Computed values

CaMg<sub>2</sub>H<sub>6</sub> [P4/mmm, no. 123], +1.6% biaxial strain in the (110) plane / PBEsol / min. optical phonon freq. at Γ (imag. as negative): 134.1 cm⁻¹ / average high-frequency dielectric constant: 4.032 / polarization-averaged long-wavelength refractive index: 2.008
CdZn<sub>4</sub>S<sub>4</sub>Se [R3m, no. 160] / PBEsol / min. optical phonon freq. at Γ (imag. as negative): 32.24 cm⁻¹
hexagonal close-packed Zr / r2SCAN / closest Zr–Zr contact distance: 3.19 Å
K2NiF4-type Sr<sub>2</sub>VO<sub>4</sub>, Sr 3d core level, reference: strontium, in space group 225 / r2SCAN / core-level binding energy shift due to initial-state effects: -2.44 eV / final-state part of the XPS binding energy shift: 1.46 eV